DFT results

MnB4, (010) thin film, about 11 Å thick, with Al for the outermost B; PBEsol+DMFT; electronic heat capacity coefficient γ 6.720 mJ/(mol K²)
orthorhombic PtPdCo in Imm2; PBEsol+DMFT; electronic heat capacity coefficient γ 61.47 mJ/(mol K²)
hexagonal VAgS2 in P63/mmc; PBEsol+DMFT; electronic heat capacity coefficient γ 5.840 mJ/(mol K²)
IrCo5Ni in I4mm; PBEsol+DMFT; electronic heat capacity coefficient γ 79.52 mJ/(mol K²)
ZrNiGe in P4/nmm; PBEsol+DMFT; electronic heat capacity coefficient γ 4.950 mJ/(mol K²)
Nb2WSe6 in C2/m; PBEsol+DMFT; electronic heat capacity coefficient γ 6.957 mJ/(mol K²)
tetragonal RuW4 in I4/mmm; PBEsol+DMFT; electronic heat capacity coefficient γ 17.575 mJ/(mol K²)
tetragonal SnPd5Te2 in I4/mmm, two-dimensional (2D) nanosheet, 1 layer; PBEsol+DMFT; electronic heat capacity coefficient γ 7.208 mJ/(mol K²)
orthorhombic SnNb5 in Cmmm; PBEsol+DMFT; electronic heat capacity coefficient γ 14.706 mJ/(mol K²)
BaSrRu2O6 in P63/mmc, at 6 GPa; PBEsol+DMFT; electronic heat capacity coefficient γ 36.95 mJ/(mol K²)
tetragonal Mo2TaB2 in P4/mbm, +1.6% biaxial strain in the (001) plane; PBEsol+DMFT; electronic heat capacity coefficient γ 7.170 mJ/(mol K²)
(001) monoclinic V2TaN surface in C2/m, 11.3 Å film; PBEsol+DMFT; electronic heat capacity coefficient γ 24.460 mJ/(mol K²)